Computed values

Calculations on a C<sub>N</sub> center in orthorhombic Ca<sub>4</sub>MgSi<sub>2</sub>N<sub>6</sub> in Fddd, No. 70 (16f site at (0.12, 0.49, 0.12)) with r2SCAN with HSE06 band edges (remark: further charges may be stable) yield a unpaired electrons (charge 0) of 1 and a unpaired electrons (charge -1) of 0.00.

Calculations on trigonal Sc-Pd-Cu compound Sc<sub>3</sub>Pd<sub>2</sub>Cu in P-3m1, No. 164 with HISS yield a density of states within about 0.4 eV of the Fermi level of 0.500 states/eV per atom.

Calculations on tetragonal La<sub>3</sub>Si<sub>2</sub> (lanthanum silicide) in P4/mbm, No. 127 (along: 1 0 0) with r2SCAN meta-GGA yield an ideal tensile strength of 8.37 GPa and a tensile strain at the peak stress of 16 %.

Calculations on monoclinic CH<sub>7</sub>P<sub>7</sub>O<sub>4</sub> in Pc, No. 7 (at 4.5 GPa) with rVV10 yield a longest distance from P to its first shell of neighbours of 2.293 Å and a change in volume of -17.22 %.

With r2SCAN+rVV10, we obtain for amorphous Ti69Pb18Si13 oxide (remark: a learned potential made the glass) a density of 4.617 g/cm³, a Young's modulus of 77.086 GPa, a mean coordination of the cations of 5.420, a mean bond length of 2.038 Å and a formation energy of -2.997 eV/atom.

Calculations on orthorhombic La<sub>2</sub>RhSe (lanthanum rhodium selenide) in Cmcm, No. 63 with r2SCAN+rVV10 yield a field gradient Vzz (Rh) of -3.09 ×10²¹ V/m², a field gradient's asymmetry (Rh) of 0.32, a field gradient Vzz (Se) of -1.43 ×10²¹ V/m² and a field gradient's asymmetry (Se) of 0.98.

With r2SCAN+rVV10 shifted to the HSE06 gap, we obtain for Rb2CaSn2Se4 in C2/m a calculated onset above band gap of 0.13 eV, an onset of direct absorption at 10 per μm of 1.86 eV and an efficiency of an ideal solar cell 0.5 μm thick by direct absorption of 28.1 %.

With r2SCAN meta-GGA, we obtain for monoclinic Sr<sub>7</sub>Ga<sub>16</sub>CrTe<sub>16</sub>Se<sub>16</sub> in P2, No. 3 (remark: the magnetic order is undecided) a largest atomic moment of 3.68 μB, a magnetisation of 0.03 T and a lead of parallel spins over the best other order of 0.0 meV per magnetic atom.